Simulation summary

Formula	Space group	Method	Absorption of a small sphere in water (400 to 700 nm) [μm²/μm³]	Absorption of a small sphere in water (700 to 1350 nm) [μm²/μm³]
rhombohedral Mg₄PtAu₂	R3̄m	DFT (r2SCAN)	16	4.0
tetragonal Rh₃Zn₅	I4/mmm	DFT (r2SCAN)	21	5.4